First-principles data

Crystal & Symmetry & Functional & Onset of direct absorption at 1 per μm [eV] & Calculated onset above band gap [eV] & Onset of direct absorption at 10 per μm [eV] & Direct absorption at 589 nm [per μm] & Efficiency of an ideal solar cell 0.5 μm thick by direct absorption [%] \\
\hline
FrMn(SeO4)2 & C2/m & r2SCAN+U shifted to the HSE06 gap & 3.73 & 0.94 & 3.79 & 0.00 & 0.5 \\
monoclinic potassium sodium mercury selenide (KNaHgSe$_2$) & P2/c, #13 & r2SCAN+rVV10 shifted to the HSE06 gap & 2.95 & 0.34 & 3.50 & 0.00 & 4.4 \\
monoclinic TaO$_2$F & Cc, #9 & r2SCAN shifted to the HSE06 gap & 4.47 & 0.15 & 4.95 & 0.00 & 0.0 \\
CaHfO3 & P4/mbm & r2SCAN shifted to the HSE06 gap & 5.80 & 0.52 & 6.24 & 0.00 & 0.0 \\
monoclinic zirconium titanium tin oxide (Zr$_2$TiSnO$_8$) & P2, #3 & r2SCAN shifted to the HSE06 gap & 4.78 & 0.16 & 5.13 & 0.00 & 0.0 \\
trigonal cobalt platinum fluoride (CoPtF$_6$) & P-31c, #163 & r2SCAN+U shifted to the HSE06 gap & 3.48 & 0.09 & 3.67 & 0.00 & 1.3 \\
monoclinic strontium indium oxide (Sr$_2$In$_2$O$_5$) & C2/m, #12 & r2SCAN shifted to the HSE06 gap & 3.53 & 0.50 & 4.32 & 0.00 & 1.0 \\
triclinic C$_{20}$H$_{20}$N$_2$O$_6$ & P-1, #2 & r2SCAN+rVV10 shifted to the HSE06 gap & 3.37 & 0.50 & 3.39 & 0.00 & 0.9 \\
orthorhombic KHg(CN)$_2$Cl·H$_2$O & Pnma, #62 & r2SCAN+rVV10 shifted to the HSE06 gap & 4.34 & 0.15 & 5.02 & 0.00 & 0.0 \\
C12H24N6O6S4 & P-1 & r2SCAN+rVV10 shifted to the HSE06 gap & 4.40 & 0.00 & 4.41 & 0.00 & 0.0 \\
monoclinic barium scandium vanadium oxide (Ba$_2$ScV$_3$O$_{11}$) & P2$_1$/c, #14 & r2SCAN shifted to the HSE06 gap & 4.87 & 0.06 & 5.19 & 0.00 & 0.0 \\
NbVO4 & C2/m & r2SCAN+U shifted to the HSE06 gap & 2.91 & 0.04 & 3.87 & 0.00 & 5.4 \\